crystal, space group, functional, cell volume V [Å³], number of atoms in the cell
Ca2HfSb4V, P2/m, r²SCAN, 216.3, 8